1. tetragonal Ag$_2$AlBS$_4$ (I-4), hole transport: HSE06 + spin-orbit coupling peak thermoelectric power factor per relaxation time at room temperature 19 ×10¹⁰ W/(m K² s), peak thermoelectric power factor per relaxation time at 600 K 46 ×10¹⁰ W/(m K² s), peak thermoelectric power factor per relaxation time at 900 K 58 ×10¹⁰ W/(m K² s)
2. tetragonal CsSn$_2$Br$_5$ (I4/mcm), negative charge carriers (e⁻): HSE06 + spin-orbit coupling peak thermoelectric power factor per relaxation time at room temperature 12 ×10¹⁰ W/(m K² s), peak thermoelectric power factor per relaxation time at 600 K 25 ×10¹⁰ W/(m K² s), peak thermoelectric power factor per relaxation time at 900 K 40 ×10¹⁰ W/(m K² s)
3. YCu2ScTe4 (P2/m), holes: r2SCAN + spin-orbit coupling (remark: The undoped crystal's own electrons and holes change the coefficient by 10 μV/K or more up to 10¹⁸ per cm³ at 300 K, up to 10¹⁹ at 600 K and up to 10²⁰ at 900 K, and the second set's often at heavier doping and lower temperature too. Those values hang on the gap, and on giving electrons and holes the same relaxation time. r2SCAN usually makes a gap too narrow. HSE06 gives these bands a gap of 0.49 eV) max. power factor/τ (Seebeck magnitude ≥ 100 μV/K, T = 300 K) 3.8 ×10¹⁰ W/(m K² s)
4. tetragonal Mg$_3$PN (P4/mbm), negative charge carriers (e⁻): r2SCAN + spin-orbit coupling peak thermoelectric power factor per relaxation time at room temperature 7.0 ×10¹⁰ W/(m K² s), peak thermoelectric power factor per relaxation time at 600 K 26 ×10¹⁰ W/(m K² s), peak thermoelectric power factor per relaxation time at 900 K 54 ×10¹⁰ W/(m K² s)
5. triclinic WSb$_2$O$_6$ (P-1), negative charge carriers (e⁻): HSE06 + spin-orbit coupling peak thermoelectric power factor per relaxation time at room temperature 6.5 ×10¹⁰ W/(m K² s), peak thermoelectric power factor per relaxation time at 600 K 12 ×10¹⁰ W/(m K² s), peak thermoelectric power factor per relaxation time at 900 K 17 ×10¹⁰ W/(m K² s)
6. monoclinic Lu$_2$WO$_6$ (P2/c), negative charge carriers (e⁻): r2SCAN + spin-orbit coupling (remark: The electrons are so heavy that they may hop rather than move in bands, which the calculation assumes) peak thermoelectric power factor per relaxation time at room temperature 6.9 ×10¹⁰ W/(m K² s), peak thermoelectric power factor per relaxation time at 600 K 9.3 ×10¹⁰ W/(m K² s)
7. monoclinic Sn$_4$TeS$_3$ (Pm), negative charge carriers (e⁻): HSE06 + spin-orbit coupling peak thermoelectric power factor per relaxation time at room temperature 9.3 ×10¹⁰ W/(m K² s), peak thermoelectric power factor per relaxation time at 600 K 34 ×10¹⁰ W/(m K² s), peak thermoelectric power factor per relaxation time at 900 K 67 ×10¹⁰ W/(m K² s)
8. tetragonal MgHg$_4$Se$_5$ (I-4m2), negative charge carriers (e⁻): HSE06 + spin-orbit coupling peak thermoelectric power factor per relaxation time at room temperature 0.77 ×10¹⁰ W/(m K² s), peak thermoelectric power factor per relaxation time at 600 K 2.2 ×10¹⁰ W/(m K² s), peak thermoelectric power factor per relaxation time at 900 K 4.2 ×10¹⁰ W/(m K² s)